Calculated properties

Sm₃WO₆(BO₃) in P6₃, hexagonal / r²SCAN / entropy of lattice vibrations at 50 K 21 J/(mol K) / entropy of lattice vibrations at 100 K 74 J/(mol K) / entropy of lattice vibrations at 200 K 182 J/(mol K) / entropy of lattice vibrations at 298 K 274 J/(mol K) / entropy of lattice vibrations at 600 K 475 J/(mol K) / entropy of lattice vibrations at 1000 K 641 J/(mol K)
AlBN₂ in Pmn2₁, orthorhombic / PET-OMAD-S (machine-learned potential) / lowest zone-center optical phonon frequency (negative if imaginary) 291.4 cm⁻¹ / isotropically averaged linear thermal expansion coefficient (TEC) at 300 K 3.215 ppm/°C / Gruneisen gamma at 300 K 0.913 / molar heat capacity at constant pressure and 300 K 51.32 J/(mol K) / 298.15 K entropy 30.556 J/(mol K)
Ca₃GaAs₃ in Pnma, orthorhombic / first-order quasi-harmonic phonons in HSE06 (with r2SCAN's k-mesh correction) / KR (300 K, HSE06) 45.0 GPa / HSE06 average coefficient of linear thermal expansion between 300 and 1000 K 15.3 ppm/°C / coefficient of linear thermal expansion αL at 300 K, averaged over directions (HSE06 hybrid functional) 14.8 ppm/°C / average Grüneisen parameter at 300 K (HSE06) 1.31 / specific heat at constant pressure at 300 K calculated with HSE06 168.7 J/(mol K) / HSE06-calculated thermal pressure slope αV·KT at 300 K 2.08 MPa/K
ScPdIn₂ in Cmcm, orthorhombic / PBEsol+DMFT / Sommerfeld parameter γ 4.072 mJ/(mol K²)
Tl₃CoCl₆ in Cmc2₁, orthorhombic / r2SCAN+U+rVV10 / E_hull 124 meV per atom / total density of states (TDOS) at EF 0.46 per eV per atom / γ_band 10.8 mJ/(mol K²) / volumetric mass density 4.98 g/cm3 / formation energy with SOC -0.923 eV atom⁻¹
LaMgRu in C2/m, monoclinic / r²SCAN / E_hull 42 meV per atom / cohesive energy per atom 4.18 eV atom⁻¹ / total density of states (TDOS) at EF 0.45 per eV per atom / γ_band 3.18 mJ/(mol K²) / volumetric mass density 6.31 g/cm3
ScTiNi₂ in P4/mmm, tetragonal / PBEsol+DMFT / Sommerfeld parameter γ 11.404 mJ/(mol K²)
RhNiSi₃Ge in P2/m, monoclinic / PBEsol+DMFT / Sommerfeld parameter γ 3.318 mJ/(mol K²)